1. Co3B7O13Br (F222): r2SCAN+U m_h* along c 6.6 m₀, hole mass along the b-axis 9.3 m₀, a-axis hole mass m_h,a 19 m₀